Calculated properties

Ni₉Mg₂O₁₃ (C2/m, #12) by r2SCAN+U → magnetisation 0.53 T, spin polarisation at Fermi level 100 %